{"compound": "Ta4GaAlB2", "space_group": "P-6m2", "method": "r2SCAN", "absolute value of eQV_zz/h at the aluminum nucleus [MHz]": 14.9, "highest nuclear quadrupole resonance frequency of aluminum [MHz]": 4.48, "principal component of the electric field gradient at the boron site [×10²¹ V/m²]": 0.09, "η of the EFG at B": 0.00, "absolute value of eQV_zz/h at the boron nucleus [MHz]": 0.093, "highest nuclear quadrupole resonance frequency of boron [MHz]": 0.046}
{"compound": "Cs2TaBr5Cl", "space_group": "I4mm", "method": "r2SCAN+rVV10", "absolute value of eQV_zz/h at the tantalum nucleus [MHz]": 1250, "highest nuclear quadrupole resonance frequency of tantalum [MHz]": 268, "principal component of the electric field gradient at the chlorine site [×10²¹ V/m²]": 6.40, "η of the EFG at Cl": 0.00, "absolute value of eQV_zz/h at the chlorine nucleus [MHz]": 12.6, "highest nuclear quadrupole resonance frequency of chlorine [MHz]": 6.32}
{"compound": "YAg6O8Cl", "space_group": "Fm-3m", "method": "r2SCAN", "absolute value of eQV_zz/h at the oxygen nucleus [MHz]": 7.41, "highest nuclear quadrupole resonance frequency of oxygen [MHz]": 2.22}
{"compound": "SrCuMg30O32", "space_group": "P4/mmm", "method": "r2SCAN+U", "absolute value of eQV_zz/h at the copper nucleus [MHz]": 130, "highest nuclear quadrupole resonance frequency of copper [MHz]": 65.2}
{"compound": "Ag3GeCl2F6", "space_group": "C2/m", "method": "r2SCAN", "absolute value of eQV_zz/h at the chlorine nucleus [MHz]": 27.1, "highest nuclear quadrupole resonance frequency of chlorine [MHz]": 13.7}
{"compound": "Zr-Ni compound ZrNi", "space_group": "Pnma", "method": "r2SCAN", "absolute value of eQV_zz/h at the nickel nucleus [MHz]": 16.1, "highest nuclear quadrupole resonance frequency of nickel [MHz]": 8.91}
{"compound": "Ca-Pd-Ga compound CaPdGa", "space_group": "Pnma", "method": "r2SCAN", "absolute value of eQV_zz/h at the palladium nucleus [MHz]": 98.5, "highest nuclear quadrupole resonance frequency of palladium [MHz]": 29.6, "principal component of the electric field gradient at the gallium site [×10²¹ V/m²]": 2.86, "η of the EFG at Ga": 0.75, "absolute value of eQV_zz/h at the gallium nucleus [MHz]": 11.8, "highest nuclear quadrupole resonance frequency of gallium [MHz]": 6.45}
{"compound": "yttrium gallium sulfide (Y3GaS)", "space_group": "Cmcm", "method": "r2SCAN+rVV10", "absolute value of eQV_zz/h at the sulfur nucleus [MHz]": 2.98, "highest nuclear quadrupole resonance frequency of sulfur [MHz]": 1.59}
{"compound": "rubidium potassium calcium chloride (RbKCaCl4)", "space_group": "I4mm", "method": "r2SCAN+rVV10", "absolute value of eQV_zz/h at the potassium nucleus [MHz]": 1.54, "highest nuclear quadrupole resonance frequency of potassium [MHz]": 0.771, "principal component of the electric field gradient at the calcium site [×10²¹ V/m²]": -0.47, "η of the EFG at Ca": 0.00, "absolute value of eQV_zz/h at the calcium nucleus [MHz]": 0.467, "highest nuclear quadrupole resonance frequency of calcium [MHz]": 0.100}
{"compound": "cesium lithium calcium iodide (Cs2Li2CaI6)", "space_group": "C2/m", "method": "r2SCAN+rVV10", "absolute value of eQV_zz/h at the lithium nucleus [MHz]": 0.205, "highest nuclear quadrupole resonance frequency of lithium [MHz]": 0.103, "principal component of the electric field gradient at the calcium site [×10²¹ V/m²]": -0.62, "η of the EFG at Ca": 0.95, "absolute value of eQV_zz/h at the calcium nucleus [MHz]": 0.609, "highest nuclear quadrupole resonance frequency of calcium [MHz]": 0.118}
{"compound": "lanthanum manganese iron carbide (LaMnFeC2)", "space_group": "I-4m2", "method": "r2SCAN", "absolute value of eQV_zz/h at the manganese nucleus [MHz]": 33.1, "highest nuclear quadrupole resonance frequency of manganese [MHz]": 9.92, "principal component of the electric field gradient at the iron site [×10²¹ V/m²]": 0.26, "η of the EFG at Fe": 0.00, "principal component of the electric field gradient at the carbon site [×10²¹ V/m²]": -0.47, "η of the EFG at C": 0.98}
{"compound": "LaPdAuSn", "space_group": "P-3m1", "method": "r2SCAN", "absolute value of eQV_zz/h at the palladium nucleus [MHz]": 82.4, "highest nuclear quadrupole resonance frequency of palladium [MHz]": 24.7}